First-principles data

At the r2SCAN+U level, NaMn23O48 in Cmmm, No. 65 shows a crystallographic density Dx of 5.07 g/cm^3, an energy above the convex hull of competing phases of 62 meV/atom and a D(EF) of 0.20 per eV per atom.
Experiment gives unstrained Sc (hcp, P63/mmc) a resistivity of 61 μΩ cm. According to r²SCAN, hcp scandium (-4.5% uniaxial strain along [0001], other dimensions held) has an electron-phonon resistivity at 300 K of 44 μΩ·cm.